compound	symmetry	case	method	remark	result
Ir2CuPtAl4	C222	-	HISS	-	mean atomic volume 13.6 Å³/atom
PbSn0.5Zr0.5O3/Pb0.5Ba0.5SnO3 heterojunction, coherently strained to (001)-oriented Pb0.5Ba0.5SnO3	-	-	a dielectric-dependent hybrid with spin–orbit coupling	-	band offset VBM(PbZr0.5Sn0.5O3) − VBM(Ba0.5Pb0.5SnO3) 0.672 eV; calculated band gap Eg of PbSn0.5Zr0.5O3 3.58 eV; calculated band gap Eg of Pb0.5Ba0.5SnO3 3.03 eV
Sc2ZrAu3	P2/m	-	r2SCAN meta-GGA	-	net magnetic moment μ 0.15 μB per atom
LiScC	F-43m	+2% uniaxial strain along [111]	PBEsol on HSE06 bands with spin–orbit coupling	-	electron mobility averaged over all directions at 300 K 252.3 cm²/Vs; longitudinal electron mobility (parallel to stress, 300 K) 261.6 cm²/Vs; mean electron mobility transverse to the applied stress at 300 K 247.6 cm²/Vs; hole mobility μh at 300 K (averaged over directions) 65.08 cm²/Vs; hole mobility parallel to the applied stress at 300 K 27.09 cm²/Vs; mean transverse hole mobility μh (⊥ loading axis, T = 300 K) 84.08 cm²/Vs
HgZnCdSe3	Cc	+1% uniaxial strain along [010]	r2SCAN meta-GGA	-	minimum optical phonon frequency ω_min at the Γ point (imaginary modes negative) 26.43 cm-1
Hf3Zr3PtSb2	P-62m	+1% biaxial strain in the (11-20) plane	r2SCAN meta-GGA	-	a 7.830 Å; cell parameter along the c axis 3.730 Å; D_calc 10.56 g/cm³; average nearest-neighbor distance ⟨dNN⟩ 2.856 Å; d_min(Hf–first shell) 2.677 Å; maximum distance from Hf to its first-shell neighbors 2.684 Å
CoPt7	Fm-3m	+2% biaxial strain in the (001) plane, other dimensions held	DFT (PBEsol)	-	average nearest-neighbor distance ⟨dNN⟩ 2.770 Å; d_min(Pt–first shell) 2.770 Å; maximum distance from Pt to its first-shell neighbors 2.797 Å
Ta3AsTe3	P63/m	-	r2SCAN meta-GGA	-	5s-projected electron count per Te site in the occupied bands 1.8; tellurium 5s band centre (filled states only, Fermi level at zero) -12.12 eV; 5p-projected electron count per Te site in the occupied bands 4.2; tellurium 5p band centre (filled states only, Fermi level at zero) -3.90 eV
Ni3CuN	Pm-3m	-	r2SCAN meta-GGA	-	volume-normalised absorption cross-section of a small spherical particle in water over 400–700 nm 20 μm²/μm³; volume-normalised absorption cross-section of a small spherical particle in water over 700–1350 nm 8.1 μm²/μm³
In0.6875Ga0.3125As0.5Sb0.5/In0.1875Al0.8125Sb on In0.1875Al0.8125Sb(001)	-	-	HSE06 with spin–orbit coupling	-	band offset CBM(In0.1875Al0.8125Sb) − CBM(In0.6875Ga0.3125As0.5Sb0.5) 1.239 eV; band offset VBM(In0.6875Ga0.3125As0.5Sb0.5) − VBM(In0.1875Al0.8125Sb) 0.142 eV; calculated band gap Eg of In0.6875Ga0.3125As0.5Sb0.5 0.101 eV; calculated band gap Eg of In0.1875Al0.8125Sb 1.482 eV
RhPt4Zn5	P4/mmm	-	r2SCAN meta-GGA	-	Fermi-level DOS projected onto Rh 4d orbitals (per eV per Rh atom) 0.30; Fermi-level DOS projected onto Pt 5d orbitals (per eV per Pt atom) 0.28; Fermi-level DOS projected onto Zn 3d orbitals (per eV per Zn atom) 0.009
TiV2Ga4	I4/mmm	-	SevenNet-l3i5 (machine-learned potential)	-	elastic tensor component C44 55.21 GPa; Hill-averaged Poisson ratio 0.312; polycrystalline longitudinal sound velocity 5.441 km s⁻¹; shear sound speed (polycrystalline) 2.843 km s⁻¹; elastic-constant Debye temperature TD 383.2 K
Sr3GeO5	P4/ncc	native Ge interstitial (Ge_i)	r2SCAN with HSE06 band edges	further charges may be stable	charge-state transition level (2+/4+) referenced to the VBM 1.37 eV; charge-state transition level (2+/4+) under the CBM 3.25 eV; charge-state transition level (0/2+) referenced to the VBM 2.76 eV; charge-state transition level (0/2+) under the CBM 1.87 eV; charge-state transition level (1-/0) referenced to the VBM 3.93 eV; charge-state transition level (1-/0) under the CBM 0.69 eV
rock-salt SrTe	Fm-3m	I-on-Te substitution (I_Te), in the growth that favours it most	r2SCAN+rVV10 with HSE06 band edges	-	formation energy at the VBM for charge state +1 -2.41 eV; formation energy at the VBM for charge state 0 -0.01 eV
Zr2Ta3Ge4	P21/c	-	r2SCAN meta-GGA	-	ρ × λ (worst axis) 25.1 ×10⁻¹⁶ Ω m²
Sr2Pt4CuAs3	P-4m2	-	r2SCAN meta-GGA	-	average Sr Bader charge 1.44 e; average Pt Bader charge -0.73 e; average Cu Bader charge 0.17 e; average As Bader charge -0.04 e